DFT results

DFT (PBE) run on ZnBeO2 (P41212, tetragonal) finished: net magnetization = 0.00 μ_B/atom
DFT (PBE) run on Na2CdPb (F-43m, cubic) finished: net magnetization = 0.00 μ_B/atom
DFT (r2SCAN) run on Ag3WO3F3 (R3, rhombohedral) finished: net magnetization = 0.00 μ_B/atom
DFT (r2SCAN) run on AlSi2P (Pmm2, orthorhombic) finished: net magnetization = 0.00 μ_B/atom
DFT (r2SCAN) run on UTaCN (Pnma, orthorhombic) finished: net magnetization = 0.00 μ_B/atom
DFT (r2SCAN) run on Rb3LiS2 (P21/m, monoclinic) finished: net magnetization = 0.00 μ_B/atom
r²SCAN+rVV10 run on SrGeCl4 (Pmn21) finished: net magnetization = 0.00 μ_B/atom
r²SCAN+rVV10 run on K2CuP (Cmcm, orthorhombic) finished: net magnetization = 0.00 μ_B/atom